Calculated properties

Rb2MgTe2 in Ibam was studied in r2SCAN+rVV10, where its unit cell volume (Z = 4) equals 803.2 Å³.